YPSe₃S [#2] by r2SCAN+rVV10 and r2SCAN -> strongest IR peak position 577 1/cm, IR intensity of the most intense mode 402 km/mol, summed IR intensity ΣI_IR 1422 km/mol, frequency of the highest polar LO mode 596 1/cm
Sc2PdZn5 [P21/m] by HSE06 -> density of states within about 0.4 eV of the Fermi energy 0.362 states/eV per atom
MnPt₃Ga₂ [#164] by WC (remark: not the ground state) -> theoretical energy gap 0.00 eV
HfMn₂Ni₉ [#123], uniaxially strained by +1.5% along [100] by r²SCAN -> unit-cell parameter c 10.70 Å, volumetric mass density 9.622 g/cc, mean nearest-neighbor separation 2.504 Å, shortest Hf–X distance (X in the first shell) 2.567 Å, maximum first-shell Hf–neighbour separation r_max 2.629 Å, mean lateral strain ε_lat -0.521 %
CsAu₂F₇ [#15], mobile holes (h⁺) by HSE06 + SOC (remark: The holes are so heavy that they may hop rather than move in bands, which the calculation assumes) -> S at carrier concentration 1e+18 cm⁻³ and T = 900 K 806 uV/K, S at carrier concentration 1e+19 cm⁻³ and T = 900 K 607 uV/K, S at carrier concentration 1e+20 cm⁻³ and T = 900 K 409 uV/K, S at carrier concentration 1e+21 cm⁻³ and T = 900 K 210 uV/K
Co6H [P-31m] by r²SCAN -> E_form 0.04 eV per atom
SrNi₂Cu [#166] by r²SCAN -> width of the energy range where the principal components of Re ε differ in sign 0.11 eV, ⟨ε2^inter⟩ (800–2500 nm) 17
CaMgZnAl [#216], at 1.5 GPa by WC -> lowest zone-centre optic mode frequency (negative when imaginary) 141.6 1/cm
Tl₂H₄AsPO₈ [#5] by PBEsol -> volume per atom 13.4 Å³/atom
HfTi₂V₆Mn₃ [#71], biaxially strained by -3.6% in the (001) plane by PET-OMat-S (machine-learned potential) -> lowest zone-centre optic mode frequency (negative when imaginary) 131.2 1/cm
La₂OTe₂ [#72], n-type carriers by r2SCAN + SOC (remark: The undoped crystal's own electrons and holes change the coefficient by 10 μV/K or more up to 10¹⁸ per cm³ at 600 K and up to 10¹⁹ at 900 K, and the second set's often at heavier doping and lower temperature too. Those values hang on the gap, and on giving electrons and holes the same relaxation time. r2SCAN usually makes a gap too narrow. HSE06 gives these bands a gap of 0.59 eV) -> S at carrier concentration 1e+18 cm⁻³ and T = 300 K -379 uV/K, S at carrier concentration 1e+19 cm⁻³ and T = 300 K -192 uV/K, S at carrier concentration 1e+20 cm⁻³ and T = 300 K -59 uV/K
YAuGa [#194] by r²SCAN (remark: metallic, and in good metals electrons carry most of the heat) -> B/G ratio 1.82, longitudinal wave velocity 4.20 km s⁻¹, transverse wave speed cT 2.37 km s⁻¹, Debye sound velocity vD 2.63 km s⁻¹, Debye temp. 285 K, κL,min 0.66 W/mK